Calculated properties

* YbRb4I6 [R-3c, no. 167]: r2SCAN shifted to the HSE06 gap + spin-orbit coupling refractive index at 589 nm (across c) 1.76, refractive index at 589 nm (along c) 1.77
* CsInSnBr6 [P312]: r2SCAN+rVV10 shifted to the HSE06 gap refractive index at 589 nm (across c) 1.97, refractive index at 589 nm (along c) 1.92
* BeBaS2 [Ama2, no. 40]: r2SCAN shifted to the HSE06 gap refractive index at 589 nm (along a) 2.26, refractive index at 589 nm (along b) 2.20, refractive index at 589 nm (along c) 2.21
* Cs2Ac2PaSe6 [C2/m]: r2SCAN+rVV10 shifted to the HSE06 gap refractive index at 589 nm (perpendicular to the ab plane) 2.06, refractive index at 589 nm (along a) 2.22, refractive index at 589 nm (along b) 2.22
* PaTlK2F8 [I-4m2, no. 119]: r2SCAN shifted to the HSE06 gap refractive index at 589 nm (across c) 1.61, refractive index at 589 nm (along c) 1.63
* CuRuO(AsO4) [P-1]: r2SCAN shifted to the HSE06 gap refractive index at 589 nm (at 35° from a) 1.51, refractive index at 589 nm (at 54° from b) 2.48, refractive index at 589 nm (at 3° from c) 3.93
* 2H-TaLiSe2 [P6_3/mmc, no. 194]: r2SCAN shifted to the HSE06 gap refractive index at 589 nm (across c) 4.85, refractive index at 589 nm (along c) 3.33
* V2Bi4O11 [P1, no. 1]: r2SCAN shifted to the HSE06 gap refractive index at 589 nm (at 23° from c) 2.13, refractive index at 589 nm (nearly perpendicular to the ac plane) 2.15, refractive index at 589 nm (at 37° from a) 2.23
* CoLa2F8 [C2/m, no. 12]: r2SCAN+U shifted to the HSE06 gap refractive index at 589 nm (perpendicular to the ab plane) 1.54, refractive index at 589 nm (along b) 1.55, refractive index at 589 nm (along a) 1.58
* NbCa2K3O6 [C2/m, no. 12]: r2SCAN shifted to the HSE06 gap refractive index at 589 nm (perpendicular to the ab plane) 1.86, refractive index at 589 nm (along b) 1.90, refractive index at 589 nm (along a) 1.90
* Sr2SiS4 [P21/m]: r2SCAN shifted to the HSE06 gap refractive index at 589 nm (along b) 2.18, refractive index at 589 nm (nearly perpendicular to the bc plane) 2.19, refractive index at 589 nm (at 7° from c) 2.22
* Rb5AuPoO2 [P4/mmm]: r2SCAN+rVV10 shifted to the HSE06 gap refractive index at 589 nm (across c) 1.90, refractive index at 589 nm (along c) 2.06
* AlTe [C2/m]: r2SCAN+rVV10 shifted to the HSE06 gap refractive index at 589 nm (at 29° from a) 2.93, refractive index at 589 nm (along b) 3.04, refractive index at 589 nm (at 46° from c) 3.08
* RuRb2Br2Cl4 [I4/mmm, no. 139]: r2SCAN+rVV10 shifted to the HSE06 gap refractive index at 589 nm (across c) 1.93, refractive index at 589 nm (along c) 1.84
* CaBaS2 [P4/nmm, no. 129]: r2SCAN+rVV10 shifted to the HSE06 gap refractive index at 589 nm (across c) 2.21, refractive index at 589 nm (along c) 2.23
* bismuth trisulfide [R-3m, no. 166]: r2SCAN+rVV10 shifted to the HSE06 gap refractive index at 589 nm (across c) 4.51, refractive index at 589 nm (along c) 4.27